Crystal & Theory & Freeze-out temperature Tf [K] \\
\hline
GaAs containing 2.2×10¹³ Ge atoms/cm³ and strained by +0.6% & effective-mass theory with HSE06 parameters and dopant level, in ionisation statistics & 36.6 \\